{"compound": "In2CaO4", "space_group": "Fd-3m, #227", "method": "r2SCAN", "r2SCAN Boltzmann-transport lattice thermal conductivity κl along the best-conducting direction at room temperature [W m-1 K-1]": 14.71}
{"compound": "Ag2AlBSe4", "space_group": "I-4", "method": "r2SCAN", "r2SCAN Boltzmann-transport lattice thermal conductivity κl along the best-conducting direction at room temperature [W m-1 K-1]": 0.80, "r2SCAN-BTE orientationally averaged lattice thermal conductivity at room temperature in the isotopically pure limit [W m-1 K-1]": 0.74, "τ_4ph⁻¹/τ_tot⁻¹ for heat-carrying modes (r2SCAN-BTE, T = 300 K) [%]": 26.6, "thermal-conductivity-weighted median phonon mean free path at room temperature from r2SCAN BTE calculations [nm]": 4.3, "phononic thermal conductivity κph parallel to the crystallographic a axis at room temperature from the BTE at the r2SCAN level [W m-1 K-1]": 0.80, "b-axis lattice thermal conductivity at room temperature from the Boltzmann transport equation with r2SCAN [W m-1 K-1]": 0.80}
{"compound": "InYO3", "space_group": "P6_3cm, #185", "method": "r2SCAN", "r2SCAN Boltzmann-transport lattice thermal conductivity κl along the best-conducting direction at room temperature [W m-1 K-1]": 13.32}
{"compound": "chalcopyrite SnCdP2", "space_group": "I-42d, #122", "method": "r²SCAN+rVV10", "r2SCAN Boltzmann-transport lattice thermal conductivity κl along the best-conducting direction at room temperature [W m-1 K-1]": 16.92}